First-principles data

HSE06 predicts that the point defect Ti_Zr in ZrO₂ glass (site-averaged) (remark: this method failed its lab check; a learned potential made the glass) has a (+1/0) charge transition level above the VBM of 0.87 eV, a (+1/0) charge transition level below the CBM of 4.34 eV, a (0/-1) charge transition level above the VBM of 3.61 eV, a (0/-1) charge transition level below the CBM of 1.60 eV, a (-1/-2) charge transition level above the VBM of 4.77 eV and a (-1/-2) charge transition level below the CBM of 0.44 eV.
r2SCAN predicts that Se on Si's site next to interstitial Ni in diamond cubic Si (space group Fd-3m) has a (+2/+1) charge transition level above the VBM of 0.14 eV and a (+1/0) charge transition level above the VBM of 0.43 eV.
DD-RSH-CAM predicts that the point defect V_Cl in rhombohedral ordered Hg₀.₂₅Cd₀.₇₅Cl₂ (space group R3̄m) (18h site at (0.16, 0.84, 0.58)) has a (+1/-1) charge transition level above the VBM of 3.55 eV and a (+1/-1) charge transition level below the CBM of 1.87 eV.
DD-RSH-CAM gives the point defect Ta_Si in 4H-CSi (space group P6₃mc) (Wyckoff position 2a (0, 0, 0)) (remark: further charges may be stable) a (+1/0) charge transition level above the VBM of 2.61 eV, a (+1/0) charge transition level below the CBM of 0.75 eV, a (0/-1) charge transition level above the VBM of 3.28 eV and a (0/-1) charge transition level below the CBM of 0.08 eV.
When Ga2O3 (β, C2/m) is measured, the defect level above the valence band is 1.05 eV (for Mg, acceptor, peak specific to Mg doping, approximate, PICTS) and the defect level above the valence band is 1.1 eV (single crystal, for Mg, acceptor (0/-), level assumed equal to activation energy, resistivity activation energy). DD-RSH-CAM predicts that the point defect Mg_Ga in monoclinic Ga₂O₃ (Wyck. 4i, x/a = 0.34, y/b = 0, z/c = 0.19) (remark: further charges may be stable) has a (0/-1) charge transition level above the VBM of 2.20 eV and a (0/-1) charge transition level below the CBM of 3.53 eV.
HSE06 gives the point defect S_Bi in monoclinic Bi₃In₅S₁₂ (space group C2/m) (Wyck. 4i, x/a = 0.32, y/b = 0, z/c = 0.77) a (+1/-1) charge transition level above the VBM of 1.30 eV and a (+1/-1) charge transition level below the CBM of 0.79 eV.
HSE06 predicts that the point defect Cl_O in monoclinic Au₂O₁₁Se₄ (space group C2/c) (crystallographic site 8f, atomic coordinates (0.13, 0.05, 0.75)) (remark: further charges may be stable) has a (+1/0) charge transition level above the VBM of 2.21 eV and a (+1/0) charge transition level below the CBM of 0.77 eV.
HSE06 gives the point defect Be_B in monoclinic BO₁₂S₃Y (space group C2/c) (remark: further charges may be stable) a (0/-1) charge transition level above the VBM of 0.74 eV and a (0/-1) charge transition level below the CBM of 6.83 eV.
r²SCAN with HSE06 band edges gives Al on Ge's site in GeSi7 (space group P-43m) a (0/-1) charge transition level above the VBM of 0.05 eV and a (0/-1) charge transition level below the CBM of 0.92 eV.
HSE06 predicts that the point defect Hᵢ in monoclinic Ag₅S₆Sr₂Y (space group C2/m) has a (+1/-1) charge transition level above the VBM of 1.55 eV and a (+1/-1) charge transition level below the CBM of 0.74 eV.
r²SCAN with HSE06 band edges predicts that the point defect Hfᵢ in monoclinic Hf₃N₂O₃ (space group Cm) has a (+1/0) charge transition level above the VBM of 3.29 eV, a (+1/0) charge transition level below the CBM of 1.25 eV, a (0/-1) charge transition level above the VBM of 3.89 eV, a (0/-1) charge transition level below the CBM of 0.65 eV, a (-1/-2) charge transition level above the VBM of 3.99 eV and a (-1/-2) charge transition level below the CBM of 0.56 eV.
r²SCAN with HSE06 band edges gives the point defect V_Se in stannite-type CuGaSe₄Zn₂ a (+2/0) charge transition level above the VBM of 0.56 eV, a (+2/0) charge transition level below the CBM of 1.24 eV, a (0/-1) charge transition level above the VBM of 1.64 eV, a (0/-1) charge transition level below the CBM of 0.16 eV, a (-1/-2) charge transition level above the VBM of 1.77 eV and a (-1/-2) charge transition level below the CBM of 0.03 eV.
r²SCAN with HSE06 band edges gives the point defect Co_Mg in orthorhombic Mg₂OSe (space group Pmmn) (Wyckoff position 2a (0.25, 0.25, 0.17)) a (+1/0) charge transition level above the VBM of 0.47 eV, a (+1/0) charge transition level below the CBM of 3.10 eV, a (0/-1) charge transition level above the VBM of 2.13 eV and a (0/-1) charge transition level below the CBM of 1.44 eV.
r²SCAN with HSE06 band edges gives the point defect Sb_Al in monoclinic Al₇BN₈ (space group Cm) (Wyckoff site 4b, x = 0.34, y = 0.24, z = 0.17) a (+2/+1) charge transition level above the VBM of 2.77 eV, a (+2/+1) charge transition level below the CBM of 2.31 eV, a (+1/0) charge transition level above the VBM of 2.97 eV, a (+1/0) charge transition level below the CBM of 2.12 eV, a (0/-2) charge transition level above the VBM of 4.54 eV and a (0/-2) charge transition level below the CBM of 0.54 eV.
DD-RSH-CAM predicts that Sb on Ge's site in CdGeAsP (space group Cc) has a (+1/0) charge transition level above the VBM of 1.08 eV and a (+1/0) charge transition level below the CBM of 0.00 eV.
DD-RSH-CAM predicts that Sn on Al's site in CuAlSnSe4 (space group I-4) has a (+1/-1) charge transition level above the VBM of 1.79 eV and a (+1/-1) charge transition level below the CBM of 0.19 eV.
DD-RSH-CAM predicts that Cu vacancy in Cu2ZnSiS4 (space group Pc) (site 2a at 0 0.15 0) has a (0/-1) charge transition level above the VBM of 0.17 eV and a (0/-1) charge transition level below the CBM of 3.56 eV.
r²SCAN+rVV10 with HSE06 band edges gives the point defect Sbᵢ in tetragonal Al₂BiSb (space group I4̄2d) (remark: further charges may be stable) a (+2/+1) charge transition level above the VBM of 0.31 eV, a (+2/+1) charge transition level below the CBM of 0.96 eV, a (+1/0) charge transition level above the VBM of 0.42 eV and a (+1/0) charge transition level below the CBM of 0.85 eV.
r²SCAN+rVV10 with HSE06 band edges predicts that the point defect V_Ba in rhombohedral ordered BaSe₀.₅S₀.₅ (space group R3̄m) (remark: further charges may be stable) has a (+4/+2) charge transition level above the VBM of 0.04 eV, a (+4/+2) charge transition level below the CBM of 2.86 eV, a (+2/-1) charge transition level above the VBM of 0.66 eV, a (+2/-1) charge transition level below the CBM of 2.25 eV, a (-1/-2) charge transition level above the VBM of 0.96 eV and a (-1/-2) charge transition level below the CBM of 1.94 eV.
r²SCAN with HSE06 band edges predicts that the point defect V_O in monoclinic BaO₈P₂Si (space group C2/m) (Wyck. 4i, x/a = 0.32, y/b = 0, z/c = 0.88) (remark: further charges may be stable) has a (+2/0) charge transition level above the VBM of 2.60 eV, a (+2/0) charge transition level below the CBM of 4.79 eV, a (0/-2) charge transition level above the VBM of 6.82 eV and a (0/-2) charge transition level below the CBM of 0.58 eV.
HSE06 predicts that a nearest-neighbor Nᵢ–As_N pair in wurtzite GaN (space group P6₃mc) (remark: As_N–N_i(-1) is lower with its parts further apart) has a (0/-1) charge transition level above the VBM of 2.77 eV and a (0/-1) charge transition level below the CBM of 0.43 eV.
HSE06 gives a nearest-neighbor Ge_Al–Ge_Al pair in α-Al₂O₃ (remark: some electrons of Ge_Al–Ge_Al(-4) may be the host's own) a (-2/-4) charge transition level above the VBM of 7.91 eV and a (-2/-4) charge transition level below the CBM of 0.19 eV.
r²SCAN with HSE06 band edges predicts that the point defect Pbᵢ in triclinic B₁₀O₂₁Pb₆ (space group P1̄) has a (-1/-2) charge transition level above the VBM of 3.46 eV and a (-1/-2) charge transition level below the CBM of 0.90 eV.
r²SCAN with HSE06 band edges predicts that the point defect Al_Si in rhombohedral O₂₅P₆Si₅ (space group R3̄) (direct coordinates 0 0 0.43, Wyckoff symbol 6c) (remark: further charges may be stable) has a (0/-1) charge transition level above the VBM of 1.72 eV and a (0/-1) charge transition level below the CBM of 6.12 eV.
HSE06 gives the point defect Biᵢ in kyawthuite (BiO₄Sb) (remark: further charges may be stable) a (+5/+3) charge transition level above the VBM of 0.35 eV, a (+5/+3) charge transition level below the CBM of 3.95 eV, a (+3/+1) charge transition level above the VBM of 3.20 eV and a (+3/+1) charge transition level below the CBM of 1.09 eV.
HSE06 gives F on Te's site in Bi2TeS2 (space group R3m) a (+1/0) charge transition level above the VBM of 1.16 eV and a (+1/0) charge transition level below the CBM of 0.00 eV.
HSE06 predicts that the point defect In_Cd in rhombohedral ordered Mg₀.₂Cd₀.₈Te (space group R3m) (Wyckoff position 3a (0, 0, 0.2)) (remark: further charges may be stable) has a (+1/0) charge transition level above the VBM of 1.76 eV and a (+1/0) charge transition level below the CBM of 0.02 eV.
r²SCAN with HSE06 band edges gives the point defect V_Se in orthorhombic AgGaSSe (space group I2₁2₁2₁) a (+2/0) charge transition level above the VBM of 0.63 eV, a (+2/0) charge transition level below the CBM of 1.23 eV, a (0/-1) charge transition level above the VBM of 1.44 eV, a (0/-1) charge transition level below the CBM of 0.42 eV, a (-1/-2) charge transition level above the VBM of 1.82 eV and a (-1/-2) charge transition level below the CBM of 0.05 eV.
PBE0 predicts that F on O's site next to W on Hf's site in HfZrO4 (space group Pc) (an ordered alloy) has a (+3/+2) charge transition level above the VBM of 3.26 eV, a (+2/+1) charge transition level above the VBM of 3.58 eV, a (+1/0) charge transition level above the VBM of 4.81 eV and a (0/-1) charge transition level above the VBM of 5.14 eV.
PBE0 gives a nearest-neighbor Zr_Hf–Sr_Hf pair in monoclinic HfO₂ a (0/-1) charge transition level above the VBM of 1.20 eV and a (-1/-2) charge transition level above the VBM of 1.47 eV.
HSE06 predicts that the point defect Moᵢ in 2H-MoSe₂ (remark: The perfect crystal gains by a distortion that a defect or a carrier set off in another calculation, so it is probably unstable at 0 K, and these numbers are for the undistorted form) has a (+3/+2) charge transition level above the VBM of 0.12 eV, a (+3/+2) charge transition level below the CBM of 1.36 eV, a (+2/+1) charge transition level above the VBM of 0.94 eV, a (+2/+1) charge transition level below the CBM of 0.54 eV, a (+1/0) charge transition level above the VBM of 1.30 eV and a (+1/0) charge transition level below the CBM of 0.18 eV.
r2SCAN gives the point defect Ag_Si in SiO₂ glass (site-averaged) (remark: the same calculation in HSE06 failed its lab check; a learned potential made the glass) a (0/-1) charge transition level above the VBM of 1.62 eV and a (-1/-2) charge transition level above the VBM of 4.06 eV.